PBEsol predicts that Zr4Al4Te3Se in I4mm, No. 107 has an atomic volume of 21.9 Å3/atom.

r2SCAN+rVV10 gives the PtSb (10-10)/CrSb (10-10) interface an interface separation energy of 2.06 J/m^2, a minimum atom–atom distance between film and substrate of 2.76 Å and a contact potential difference of -0.392 eV.

r2SCAN gives MnCo2Ge in P4/mmm, No. 123 a Ge 4p electron count per atom (filled states) of 3.1 and a normalized first moment of the occupied Ge 4p projected density of states about EF of -4.70 eV.

LDA+U gives a (1 0 0)-oriented surface of Ni2Nd2Mg in P4/mbm, No. 127 (thickness t = 3.7 Å) a work function Φ of 2.73 eV.

r2SCAN+U predicts that V2OF4 in C2/c, No. 15 has an incompressibility of 86 GPa.

r2SCAN gives MoScB3 in Cmcm, No. 63 an atomic volume of 9.9 Å3/atom.

r2SCAN gives Rh2CaSr2 in Immm, No. 71 an electric field gradient Vzz at Sr of -2.71 ×10²¹ V/m², a η of the EFG at Sr of 0.82, a modulus of the strontium nuclear quadrupole coupling e²Qq/h of 20.0 MHz, a highest pure quadrupole resonance frequency of strontium of 3.14 MHz, an electric field gradient Vzz at Ca of 4.91 ×10²¹ V/m² and a η of the EFG at Ca of 0.59.

TASK predicts that K2TiSi3O9 in R3 has a computed TASK band gap indirectness (E_dir − Eg) of 0.02 eV.

r2SCAN gives VMnRh2 in P4/mmm an average QTAIM charge of V of 1.13 e, an average QTAIM charge of Mn of 0.65 e and an average QTAIM charge of Rh of -0.89 e.

As measured, PtMn (P4/mmm) has a = 2.83, c = 3.665 Å (L1_0, primitive tetragonal cell). BLYP predicts that CuAu-I-type PtMn has an a-axis lattice constant of 2.869 Å and a c of 3.751 Å.

PBEsol gives IrTa in P4/mmm, No. 123 an incompressibility of 302 GPa.

r2SCAN gives Cu3OF5 in P1, No. 1 a ρ_calc of 5.08 g/cm3.

r2SCAN predicts that AlMoHf in Imma, No. 74 has a ρλ along the worst axis of 13.0 ×10⁻¹⁶ Ω m².

r2SCAN gives InPdZrSc in P4mm, No. 99 a density of states at the Fermi energy of 0.70 per eV per atom.

r2SCAN+D3(BJ) predicts that TiZrHf2Se8 in P1, No. 1 has an a-axis lattice constant of 3.714 Å, a cell parameter along the b axis of 6.432 Å and a c of 12.84 Å.

r2SCANh predicts that KNbO2 in P63/mmc has a formation energy from the elements of -2.33 eV/atom.